Computed values

[GGA-PBEsol] Cu2CdPbS2Se2 (C2): formation energy from the elements = -0.30 eV atom⁻¹